{"formula": "PaCe2Cs2S6", "sg": "C2/m", "xc": "r²SCAN+rVV10", "mean Bader charge (Cs) [e]": 0.82, "mean Bader charge (Ce) [e]": 1.88, "mean Bader charge (Pa) [e]": 2.25, "mean Bader charge (S) [e]": -1.27}
{"formula": "MgPbSi2O6", "sg": "C2/c", "xc": "r2SCAN", "mean Bader charge (Pb) [e]": 1.47, "mean Bader charge (Mg) [e]": 1.78, "mean Bader charge (Si) [e]": 3.32, "mean Bader charge (O) [e]": -1.65}
{"formula": "AgPt4Ba2Sb3", "sg": "P-4m2", "xc": "r2SCAN", "mean Bader charge (Ba) [e]": 1.33, "mean Bader charge (Pt) [e]": -0.92, "mean Bader charge (Ag) [e]": 0.03, "mean Bader charge (Sb) [e]": 0.32}
{"formula": "CrBaLi3N3", "sg": "R-3", "xc": "r2SCAN", "mean Bader charge (Li) [e]": 0.86, "mean Bader charge (Ba) [e]": 1.34, "mean Bader charge (Cr) [e]": 1.23, "mean Bader charge (N) [e]": -1.72}
{"formula": "Cr3S4", "sg": "P6_3/m", "xc": "r2SCAN", "mean Bader charge (Cr) [e]": 1.32, "mean Bader charge (S) [e]": -0.99}
{"formula": "RhKO2", "sg": "R-3m", "xc": "r2SCAN", "mean Bader charge (K) [e]": 0.82, "mean Bader charge (Rh) [e]": 1.27, "mean Bader charge (O) [e]": -1.04}
{"formula": "Rb3CmAt6", "sg": "C2", "xc": "r²SCAN+rVV10", "mean Bader charge (Rb) [e]": 0.81, "mean Bader charge (Cm) [e]": 1.73, "mean Bader charge (At) [e]": -0.69}
{"formula": "Pd4Mg4Ca3", "sg": "Immm", "xc": "r2SCAN", "mean Bader charge (Ca) [e]": 1.36, "mean Bader charge (Mg) [e]": 1.38, "mean Bader charge (Pd) [e]": -2.40}